Simulation summary

When BaMg3Al2 in C2/m is calculated with r²SCAN, the shear modulus is 21.6 GPa, the Young's modulus is 54.4 GPa, the Poisson ratio is 0.26, the density is 2.70 g/cm³, the hydrostatic bulk modulus is 37.2 GPa and the universal anisotropy index is 1.1. When TiNb4WSn2 in P-4m2 is calculated with r²SCAN, the shear modulus is 29 GPa and the Young's modulus is 83 GPa. When Mg2Pd3Au in Cmmm is calculated with r²SCAN, the shear modulus is 48.1 GPa, the Young's modulus is 128 GPa, the Poisson ratio is 0.33, the density is 9.90 g/cm³, the hydrostatic bulk modulus is 128 GPa and the universal anisotropy index is 1.3. We ran r²SCAN on CuPtRhS4 in Imma and found that its shear modulus is 51.7 GPa, its Young's modulus is 135 GPa, its Poisson ratio is 0.31, its density is 6.73 g/cm³, its hydrostatic bulk modulus is 116 GPa and its universal anisotropy index is 0.02. We ran r²SCAN on ScAu5Zn4 in P4/mmm and found that its shear modulus is 31.1 GPa, its Young's modulus is 86.4 GPa, its Poisson ratio is 0.39, its density is 13.1 g/cm³, its hydrostatic bulk modulus is 129 GPa and its universal anisotropy index is 2.4. We ran r2SCAN+rVV10 on MnSn4Te5 in I4 and found that its shear modulus is 26.8 GPa, its Young's modulus is 66.3 GPa, its Poisson ratio is 0.24, its density is 6.38 g/cm³, its hydrostatic bulk modulus is 41.8 GPa and its universal anisotropy index is 1.9. When Sc4Zn3Si in R-3m is calculated with r²SCAN, the shear modulus is 49.3 GPa, the Young's modulus is 124 GPa, the Poisson ratio is 0.26, the density is 4.63 g/cm³, the hydrostatic bulk modulus is 86.1 GPa and the universal anisotropy index is 1.8. We ran r2SCAN+rVV10 on Cd3Te2Se in Imm2 and found that its shear modulus is 14 GPa and its Young's modulus is 38 GPa. When BaCo2Al9 in P6/mmm is calculated with r²SCAN, the shear modulus is 70 GPa and the Young's modulus is 167 GPa. When BiSF in P63mc is calculated with r²SCAN, the shear modulus is 17.3 GPa, the Young's modulus is 46.5 GPa, the Poisson ratio is 0.34, the density is 6.61 g/cm³, the hydrostatic bulk modulus is 42.4 GPa and the universal anisotropy index is 2.1. We ran r²SCAN on NaGa3(N3)N3 in Pmn21 and found that its shear modulus is 37 GPa and its Young's modulus is 97 GPa. When Ba5SrSb4 in C2/m is calculated with r2SCAN+rVV10, the shear modulus is 12.5 GPa, the Young's modulus is 32.6 GPa, the Poisson ratio is 0.30, the density is 4.84 g/cm³, the hydrostatic bulk modulus is 26.6 GPa and the universal anisotropy index is 0.85. When YFeCuGe2 in P21/m is calculated with GGA-PBEsol, the shear modulus is 61 GPa and the Young's modulus is 157 GPa. When Ti3Re2OsSi3 in Amm2 is calculated with r²SCAN, the shear modulus is 139 GPa and the Young's modulus is 349 GPa. We ran r²SCAN on Co5NiPt2 in P2/m and found that its shear modulus is 76 GPa and its Young's modulus is 204 GPa. When CaCrTeO6 in Cc is calculated with r2SCAN+U, the shear modulus is 55 GPa and the Young's modulus is 142 GPa. We ran r²SCAN on CoSbAs in P21/c and found that its shear modulus is 91 GPa and its Young's modulus is 219 GPa. We ran r²SCAN on Mn6GaGe in P-6m2 and found that its shear modulus is 63 GPa and its Young's modulus is 145 GPa. When Rh4Sn3P in Pm is calculated with r²SCAN, the shear modulus is 46.2 GPa, the Young's modulus is 125 GPa, the Poisson ratio is 0.35, the density is 9.50 g/cm³, the hydrostatic bulk modulus is 131 GPa and the universal anisotropy index is 2.3. When UFeAs in Pnma is calculated with r²SCAN, the shear modulus is 57 GPa and the Young's modulus is 145 GPa. We ran r²SCAN on La3ScO6 in Ia-3 and found that its shear modulus is 46 GPa and its Young's modulus is 124 GPa. When Na8Ba3SrMg4(PO4)8 in P-1 is calculated with r²SCAN, the shear modulus is 52 GPa and the Young's modulus is 131 GPa. We ran r²SCAN on Sr2Pt4Al3Ge in P-4m2 and found that its shear modulus is 22.3 GPa, its Young's modulus is 62.6 GPa, its Poisson ratio is 0.40, its density is 9.36 g/cm³, its hydrostatic bulk modulus is 107 GPa and its universal anisotropy index is 6.3. We ran r²SCAN on TlBO2 in P41 and found that its shear modulus is 13.6 GPa, its Young's modulus is 33.7 GPa, its Poisson ratio is 0.24, its density is 6.35 g/cm³, its hydrostatic bulk modulus is 18.7 GPa and its universal anisotropy index is 2.2.